DFT results

| formula | space group | system | expt. | method | remark | result |
|---|---|---|---|---|---|---|
| Sr3InCrO6 | R-3c | - | - | r2SCAN+U and HSE06 | - | ν of the strongest IR band 305 cm⁻¹; highest infrared intensity among the vibrational modes 1386 km/mol; summed IR intensity ΣI_IR 6982 km/mol; highest polar LO phonon frequency 605 cm⁻¹ |
| BaCu4Ge2 | Cmmm | - | - | r2SCAN | - | Ba-site Vzz -4.69 ×10²¹ V/m²; barium electric field gradient (EFG) asymmetry parameter 0.35; magnitude of CQ(Ba) 26.8 MHz; highest zero-field quadrupole resonance frequency of the Ba nuclei 13.7 MHz; Ge-site Vzz 5.62 ×10²¹ V/m²; germanium electric field gradient (EFG) asymmetry parameter 0.62 |
| ordered ScHf0.5Ti0.5P2 | P2/m | - | - | r2SCAN | - | 3d-projected electron count per Sc site in the occupied bands 1.9; centroid of the occupied Sc 3d PDOS (EF = 0) -3.26 eV; 5d-projected electron count per Hf site in the occupied bands 3.0; 3d-projected electron count per Ti site in the occupied bands 2.8; centroid of the occupied Ti 3d PDOS (EF = 0) -2.82 eV; 3p-projected electron count per P site in the occupied bands 4.0 |
| K3Bi2PuSe6 | C2/m | - | - | r2SCAN+rVV10 | - | E_hull 0.0 meV atom⁻¹; energy of cohesion 3.55 eV per atom; mass per unit volume 5.78 g cm⁻³; SOC-corrected formation energy -1.172 eV per atom |
| damiaoite (PtIn2) | - | uniaxial [110] strain of +0.75% | unstrained PtIn2 (damiaoite, Fm-3m): density 10.94 g/cm³ | r2SCAN | - | mass per unit volume 10.71 g cm⁻³; mean nearest-neighbour distance 2.771 angstrom; shortest In–neighbor distance in the first coordination shell 2.771 angstrom; longest In bond length in the first coordination shell 2.780 angstrom; mean transverse normal strain -0.267 % |
| RbPbCuS2 | P2/c | - | - | HSE06 | - | calculated band-gap energy 1.7 eV |
| C14H16Cl2N2O6 | P-1 | at 1 GPa | - | r2SCAN+D3(BJ) | - | longest H bond length in the first coordination shell 1.092 angstrom; dilatation ΔV/V -6.286 % |
| AgFeMo2O8 | C2/c | - | - | r2SCAN+U | - | hole mass 2° off the ab-plane normal 15 mₑ; mh at 2° to [100] 29 mₑ |
| EuCdP2O7 | P-1 | - | - | r2SCAN | - | Eu local moment 6.73 μB |
| monoclinic HfO2 | P21/c | Ti_Hf center | - | r2SCAN | - | (0/−) acceptor level above the valence band 3.33 eV; (−/2−) double acceptor level above the valence band 4.45 eV |
| Ba3MoO6 | P21/c | - | - | r2SCAN | - | hydrostatic pressure coefficient of the energy gap 12.9 meV/GPa; calculated change in band gap per unit volumetric strain -1.33 eV; calculated direct band gap deformation potential ∂Eg,dir/∂ln V -1.60 eV; modulus of hydrostatic compression 103 GPa |
| Dy4B4O11F2 | C2/c | (20-1) surface, ending in BO (out of BOF) over F (out of BOF), O, O, O, B, DyO, Dy2O, DyO, B, O, O, O, BOF, BOF and O | - | r2SCAN | - | Δz of surface B (positive away from the slab center) -0.41 angstrom; Δz of surface O (positive away from the slab center) -0.16 angstrom |
| Cs2AuCl | R-3m | - | - | r2SCAN | - | min. optical phonon freq. at Γ (imag. as negative) 46.32 cm⁻¹ |
| YCu2Ge2 | I4/mmm | (101)-oriented surface, half a plane of Y termination above Cu | - | r2SCAN | - | surface energy γ 1.4 J m⁻² |
| Pd2Cu5Ag | I4/mmm | - | - | r2SCAN | - | 4d-projected electron count per Pd site in the occupied bands 9.5; centroid of the occupied Pd 4d PDOS (EF = 0) -2.77 eV; 3d-projected electron count per Cu site in the occupied bands 9.8; centroid of the occupied Cu 3d PDOS (EF = 0) -2.38 eV; 4d-projected electron count per Ag site in the occupied bands 9.8; centroid of the occupied Ag 4d PDOS (EF = 0) -5.12 eV |
| CdInPS | R3m | temperature: 300 | - | r2SCAN | - | highest principal lattice thermal conductivity (LTC) at 300 K from an r2SCAN phonon BTE calculation 18.65 W m⁻¹ K⁻¹; directionally averaged lattice thermal conductivity κl at 300 K for a monoisotopic composition (Peierls–Boltzmann equation, r2SCAN) 19.00 W m⁻¹ K⁻¹; four-phonon scattering fraction for heat-carrying modes at 300 K from the Boltzmann transport equation with r2SCAN 24.0 %; Λ50 at 300 K (phonon BTE, r2SCAN) 230.3 nm; lattice contribution to the thermal conductivity along a at 300 K (Boltzmann transport, r2SCAN functional) 18.65 W m⁻¹ K⁻¹; lattice thermal cond. κ_latt ∥ b (T = 300 K, r2SCAN, Boltzmann eq.) 18.65 W m⁻¹ K⁻¹ |
| SrYAgSeS2 | Cmcm | - | - | r2SCAN + SOC | - | Seebeck coefficient at zero doping and T = 900 K -183 μV/K |
| Ca2H3Br | P-3m1 | +1.6% uniaxial strain along [0001], other dimensions held | - | LDA | - | strain energy per atom 0.690 meV atom⁻¹; uniaxial stress (tension positive) 1.510 GPa |
| ZrRuCl6 | P31m | - | - | rVV10 | - | min. optical phonon freq. at Γ (imag. as negative) 61.79 cm⁻¹ |
| LaAgAu | Pmma | - | - | r2SCAN | - | elastic modulus c11 117 GPa; elastic modulus c12 48.5 GPa; elastic modulus c13 92.6 GPa; elastic modulus c22 69.3 GPa; elastic modulus c23 44.4 GPa; elastic modulus c33 116 GPa |
| Ni2Mn3O8 | C2/m | - | - | r2SCAN+U | - | elastic modulus c44 117 GPa; elastic modulus c55 56.5 GPa; elastic modulus c66 59.9 GPa; elastic modulus c15 41.5 GPa; elastic modulus c25 5.5 GPa; elastic modulus c35 7.3 GPa |
| orthorhombic Bi2MoO6(100) on top of tetragonal AlGaAs2(112) [zincblende (110)] | - | - | - | r2SCAN+rVV10 with HSE06 band edges | - | barrier height for holes going from the film to the substrate -2.73 eV; barrier height for electrons going from the substrate to the film -1.43 eV |
| ordered Hf0.75Ti0.25Cr2 | P3m1 | - | - | r2SCAN | - | Fermi-level DOS projected onto Hf 5d orbitals (per eV per Hf atom) 0.26; Fermi-level DOS projected onto Ti 3d orbitals (per eV per Ti atom) 0.40; Fermi-level DOS projected onto Cr 3d orbitals (per eV per Cr atom) 0.58 |
| LaHfAlZrOxNy glass (La:Hf:Al:Zr = 29:26:24:21, O:N = 94:6) | - | - | - | r2SCAN | a learned potential made the glass | dielectric constant κ (static) 19.127 |
| Na2LiPuBr6 | R3 | - | - | r2SCAN+rVV10 | - | calculated band-gap energy 1.1 eV |
| Ca2LaAuSe4 | Cmmm | - | - | r2SCAN+D3(BJ) | doubtful: it includes the strain energy of another functional's geometry | E_form -1.8 eV per atom |
| V/GaSb(001) Schottky contact | - | - | - | r2SCAN with HSE06 band edges | this method failed a lab check: a barrier's change between two contacts on one III–V crystal; this method failed a lab check: a barrier's change between two nitrides or other such compounds on Si or Ge | Schottky barrier height for electrons 0.47 eV; Schottky barrier height for holes 0.07 eV |
| FeMnPtPd2Ni3 | Pm | at 1.5 GPa | - | PBEsol | - | longest Fe bond length in the first coordination shell 2.716 angstrom; dilatation ΔV/V -0.650 % |
| AlN | - | Mg_Al center, in the growth limit that most favours this defect | - | r2SCAN with HSE06 band edges | further charges may be stable | defect formation energy ΔHD,q (q = 0, EF = EV) 2.25 eV; defect formation energy ΔHD,q (q = -1, EF = EV) 3.25 eV |
| Li5Ce5Si4N12 | P-4b2 | - | - | r2SCAN | - | magnetic moment per atom 0.2 μB per atom |
| Fd-3m MgAl2O4(100) on F-43m InP(100), fit 2 | - | - | - | r2SCAN+rVV10 | - | shortest interatomic distance across the interface 2.14 angstrom |
| Cd(H2PO2)2 | C2/c | - | - | r2SCAN+rVV10 | - | first-neighbor distance r(H–P) 1.41 angstrom; first-neighbor distance r(P–O) 1.50 angstrom; first-neighbor distance r(Cd–O) 2.22 angstrom |